r2SCAN+U predicts that HoMnO3 (Pnma) (at 300 K) has a frequency at which the normalised accumulated lattice thermal conductivity reaches 50% of 64 cm⁻¹ and a frequency at which the normalised accumulated lattice thermal conductivity reaches 90% of 366 cm⁻¹. r2SCAN+U gives perovskite VHoO3 (600 K) a frequency at which the normalised accumulated lattice thermal conductivity reaches 50% of 64 cm⁻¹ and a frequency at which the normalised accumulated lattice thermal conductivity reaches 90% of 301 cm⁻¹. r2SCAN+rVV10 gives AgZnInSe3 (Cm) (at 300 K) a frequency at which the normalised accumulated lattice thermal conductivity reaches 50% of 32 cm⁻¹ and a frequency at which the normalised accumulated lattice thermal conductivity reaches 90% of 87 cm⁻¹. DFT (r2SCAN) predicts that YMgAlS4 (Imma) (at 300 K) has a frequency at which the normalised accumulated lattice thermal conductivity reaches 50% of 50 cm⁻¹ and a frequency at which the normalised accumulated lattice thermal conductivity reaches 90% of 143 cm⁻¹. DFT (r2SCAN) gives Pt2BaS3 (P4_12_12) (300 K) a frequency at which the normalised accumulated lattice thermal conductivity reaches 50% of 39 cm⁻¹ and a frequency at which the normalised accumulated lattice thermal conductivity reaches 90% of 337 cm⁻¹. r2SCAN+rVV10 predicts that K2Se3 (Cmc2_1) (300 K) has a frequency at which the normalised accumulated lattice thermal conductivity reaches 50% of 32 cm⁻¹ and a frequency at which the normalised accumulated lattice thermal conductivity reaches 90% of 71 cm⁻¹. DFT (r2SCAN) gives YAsP4 (P2_1/m) (600 K) a frequency at which the normalised accumulated lattice thermal conductivity reaches 50% of 60 cm⁻¹ and a frequency at which the normalised accumulated lattice thermal conductivity reaches 90% of 129 cm⁻¹.